Simulation summary

Formula, Symmetry, System, Method, Remark, Result
ordered Cd0.5Zn0.5Cl2, No. 12, -, r2SCAN+rVV10 shifted to the HSE06 gap, -, refractive index along a* (λ = 589 nm) 1.86; refractive index for 589 nm light polarised parallel to the b-axis 1.91; c-axis refractive index at 589 nm 1.92
Sr3Au2In, P4/mmm, -, r²SCAN, -, "ω_p 4.75 eV; Fermi-surface rms average of v_F 6.66 ×10⁵ m/s; interconnect figure of merit ρλ 16.6 ×10⁻¹⁶ Ω m²; ω_p,min 3.79 eV; max. plasma freq. 5.17 eV; figure of merit ρλ along the optimal transport axis 13.5 ×10⁻¹⁶ Ω m²"
LaSiTe3, No. 14, -, r2SCAN+rVV10, -, heat of formation -1.0 eV atom⁻¹
CdF2I2K2, No. 139, -, r2SCAN+rVV10, -, "hole effective mass in the ab plane 1.6 m0; c-axis hole mass m_h,c 13 m0"
Sc3AgC, Pm-3m, -, r²SCAN, -, ε_2^inter(3 eV) 12; ε_2^inter(5 eV) 7.3
Bi2S4Sr3Te2, No. 166, evaluated at temperature T = 600 K, r2SCAN+rVV10, -, lattice thermal conductivity κ_L 1.2 W m⁻¹ K⁻¹; lattice thermal conductivity κ_pure of isotopically pure material 1.2 W m⁻¹ K⁻¹; lattice thermal conductivity at a grain size of 100 nm 0.97 W m⁻¹ K⁻¹; lattice thermal diffusivity 0.85 mm²/s; C_V 1.39 MJ/(m³ K); heat-capacity-weighted relative anharmonic linewidth (% of phonon frequency) 4.4
magnesium nickel phosphide (MgNi4P2), No. 166, -, r²SCAN, -, calculated energy gap 0.0 eV
GaSb (gallium antimonide), No. 10, -, LDA, -, "near-Fermi-level density of states (DOS, window half-width ≈ 0.2 eV) 0.458 states/eV per atom; average band velocity magnitude at E_F 10.33 10⁵ m/s"
Mg-Al compound Mg4Al, No. 71, "(001) slab, Mg termination above Mg and Al", r²SCAN, -, work function Φ 3.5 eV
barium magnesium silver silicide (BaMgAg2Si), No. 119, in the BaMgAg2Al lattice, PBEsol, -, ρ_0 × λ (∥ c) 29.98 10⁻¹⁶ Ω m²
calcium indium oxide (Ca6In2O), No. 225, -, r²SCAN, -, g(E_F) 0.50 per eV per atom
Ba-Ca-Au-In compound BaCaAu2In, No. 119, -, r²SCAN, -, spectral extent of optical hyperbolicity 0.00 eV; interband ε_2 averaged over 800–2500 nm 35
ordered RbAsSe1.5S0.5, No. 1, -, r2SCAN+rVV10, -, energy offset between the first and second valence bands 0.22 eV
F6GeTe2Zn3, No. 5, "neutral native F interstitial (F(i)), 36-atom simulation cell", PBEsol, -, calculated electronic gap between occupied and empty levels 0.126 eV
Cu2H2KO10S2, No. 12, -, r2SCAN shifted to the HSE06 gap, -, n(589 nm) at 22° from c 1.78; refractive index at 589 nm in a direction 48° from the a axis 2.20; refractive index n at 14° from [010] (λ = 589 nm) 2.70
H12N8NiO6, No. 165, -, r2SCAN+rVV10, -, "Pugh's ratio B/G 4.16; speed of sound (longitudinal) 5.06 km s⁻¹; transverse elastic wave velocity v_t 2.16 km s⁻¹; mean sound speed 2.44 km s⁻¹; θ_Debye 368 K; κ_L,min 1.3 W m⁻¹ K⁻¹"
AlPSZn, No. 160, -, "r2SCAN+rVV10, at 300 K with vibrations", -, r2SCAN volume at room temperature including vibrational effects 20.03 A^3/atom
Pd-Au-Bi compound Pd3Au4Bi, No. 139, -, r²SCAN, -, ε_2^inter(0.5 eV) 67; ε_2^inter(0.75 eV) 64; ε_2^inter(1 eV) 48; ε_2^inter(1.25 eV) 41; ε_2^inter(1.5 eV) 33; ε_2^inter(2 eV) 20
cadmium hafnium nitride (CdHfN2), No. 166, -, LDA, -, polycrystalline shear modulus in the Voigt-Reuss-Hill approximation 77.93 GPa; Young's modulus (Voigt–Reuss–Hill average) 208.3 GPa; c11 430.7 GPa; c12 129.1 GPa; c13 123.3 GPa
Pd-Cu-Zn compound Pd2Cu2Zn, No. 139, -, PBEsol, -, heat of formation -0.3 eV atom⁻¹
SrMg2FeH8, P-3m1, -, r²SCAN, -, dimensionless Fröhlich coupling strength for electrons 2.16; conduction-band polaron binding energy 141 meV; electron-polaron mass m_pol 1.2 m0; valence-band Fröhlich constant 6.62; average ħω_LO 63 meV
AgCu2PS4, I-42m, Sr on Ag's site, r2SCAN with HSE06 band edges, -, FWHM at room temperature of the luminescence from hole capture by a centre of charge -1 0.31 eV
lithium ruthenium bromide (Li2RuBr6), No. 162, -, r2SCAN+rVV10, -, net magnetic moment μ 0.0 μB/atom
Ta-W compound Ta5W11, No. 6, -, r²SCAN, -, shortest Ta–W distance 2.74 Å; shortest W–W distance 2.74 Å
α-Co2Si (100) on a SiO2 (001) [P4_12_12] substrate, -, -, r2SCAN+rVV10, -, shortest interatomic distance across the interface 1.72 Å; interfacial dipole -3.46 eV
C3GeSi4, No. 25, +1% biaxial strain parallel to (001), PET-MAD-S 1.6 (machine-learned potential), -, frequency of the lowest Γ-point optical mode (negative values denote imaginary frequencies) 164.2 cm⁻¹
BN3Ti4, No. 221, in the Hf4BN3 lattice, r²SCAN, -, average nearest-neighbor distance ⟨d_NN⟩ 2.290 Å; mean distance between the titanium site and the 6 closest atoms 2.290 Å
Pt-Ag compound PtAg7, No. 225, -, revTPSS, -, net magnetic moment μ 0.0 μB/atom
zinc beryllium sulfide (Zn3BeS4), No. 121, "Er substituting for Zn (Er(Zn)), site at 0 0 0, multiplicity 2, Wyckoff letter a", r2SCAN with HSE06 band edges, -, "0–0 transition energy for hole capture starting from charge state 0 3.35 eV; lattice reorganization energy λ (h⁺ capture, initial q = 0) 0.27 eV; average phonon energy ⟨ħω⟩ for hole trapping at a defect of charge 0 37 meV; lower bound to the Huang-Rhys S factor for hole capture at a centre in charge state 0 7.4; classical barrier ΔE_b for non-radiative hole capture in the 0 charge state 8.61 eV; PL peak position for radiative hole capture by the 0 charge state 3.08 eV"
NdHO (neodymium oxyhydride), No. 129, -, r²SCAN, -, percentage change in lattice constant a for a volume change of 1% 0.32; percentage change in lattice constant c for a volume change of 1% 0.37
HfSTe5TiZr, No. 1, -, rVV10, -, "near-Fermi-level density of states (DOS, window half-width ≈ 0.4 eV) 0.460 states/eV per atom; highest zone-center phonon frequency of the computed cell 274.5 cm⁻¹; E_mix (ref. HfZrTiS6 and HfZrTiTe6, both R3) 7.364 meV per atom"
BaCu2GeS4, No. 152, "neutral S vacancy (V(S)) (site 2 of 2), 24-atom simulation cell, with respect to the elemental phases", BEEF-vdW, doubtful: it includes the strain energy of another functional's geometry, E_f 1.7 eV